N12 predicts that Hg2Cd2SeS2Te [#6] has a cell volume V (8 atoms) of 227.8 Å³.
PBEsol gives Sn4AgAuCo2 [#12] a cell volume V of 304.2 Å³ and a number of atoms in the cell of 16.
r2SCAN+rVV10 gives C3H3N3S3 [#2] a cell volume V (Z = 4) of 636.0 Å³ and a volume per atom of 13.25 Å³.
r2SCAN gives AuRh2Cr [#123] a cell volume V (4 atoms) of 58.00 Å³.
BEEF-vdW gives PtGd [#62] a cell volume V (8 atoms) of 188.2 Å³ and a volume per atom of 23.52 Å³.
PBE gives CeRu5Al4 [C2/m] a cell volume V of 592.4 Å³ and a number of atoms in the cell of 40.
PET-OMat-S+D3(BJ) (machine-learned potential) gives silicon diselenide (SiSe2) [#136] a cell volume V (6 atoms) of 125.7 Å³ and a volume per atom of 20.94 Å³.
PET-OMat-S (machine-learned potential) predicts that AlScIn2N4 [#8] has a cell volume V of 227.8 Å³, a number of formula units Z of 2 and a volume per atom of 14.24 Å³.